First-principles data

Within HSEsol, orthorhombic CSc3 [Immm, orthorhombic] is found to have a conventional cell volume of 152.7 Å³ and a number of atoms in the cell of 8.
tetragonal CTa [I4/mmm, tetragonal] was studied in PBE, where its conventional cell volume (Z = 2) equals 44.92 Å³ and its volume per atom equals 11.23 Å³.
Within PBE+D3, low cristobalite (O2Si) is found to have a conventional cell volume of 169.9 Å³, a number of formula units Z of 4 and a volume per atom of 14.16 Å³.
Within PET-OMAD-S (machine-learned potential), Pt2ZnSn [F-43m] is found to have a conventional cell volume (16 atoms) of 258.6 Å³ and a volume per atom of 16.16 Å³.
orthorhombic Bi3CsRb [Fmmm, orthorhombic] was studied in r2SCAN, where its conventional cell volume equals 1911 Å³, its number of formula units Z equals 8 and its volume per atom equals 47.77 Å³.
Within PET-MAD-S 1.6 (machine-learned potential), rhombohedral C3Si7 [R3m, rhombohedral] is found to have a conventional cell volume (hexagonal axes) of 403.0 Å³ and a number of atoms in the cell of 30.
Within r2SCAN, orthorhombic Si3Y2Zn2 [Cmcm, orthorhombic] is found to have a conventional cell volume (Z = 4) of 510.7 Å³.
Within vdW-DF3-opt1, orthorhombic O6PdTa2 [Cmmm, orthorhombic] is found to have a conventional cell volume (Z = 4) of 428.5 Å³ and a volume per atom of 11.90 Å³.
Within PBEsol, hexagonal NW [P-6m2, hexagonal] is found to have a conventional cell volume of 20.11 Å³ and a number of formula units Z of 1.
Within r2SCAN, CaNi4Ga6 [P-6m2] is found to have a conventional cell volume of 161.3 Å³, a number of atoms in the cell of 11 and a volume per atom of 14.66 Å³.
cubic AgCaCuLa [F-43m, cubic] was studied in r2SCAN, where its conventional cell volume equals 396.9 Å³ and its number of formula units Z equals 4.
Within PBEsol, orthorhombic CrMgO4 [Cmcm, orthorhombic] is found to have a conventional cell volume of 290.1 Å³ and a number of formula units Z of 4.
Within r2SCAN, hexagonal AlAs6Ga5 [P63cm, hexagonal] is found to have a conventional cell volume of 546.2 Å³ and a number of atoms in the cell of 24.
Mg3PdAl4(HPO4)4(PO4)4·8H2O [P1] was studied in r2SCAN, where its conventional cell volume (Z = 1) equals 761.5 Å³.
rhombohedral Ba2LaO6Ru [R-3, rhombohedral] was studied in r2SCAN, where its conventional cell volume (hexagonal axes) equals 470.4 Å³ and its number of atoms in the cell equals 30.
Within PET-MAD-S 1.6 (machine-learned potential), Sc4ZrN4 [I4/m] is found to have a conventional cell volume (18 atoms) of 231.5 Å³.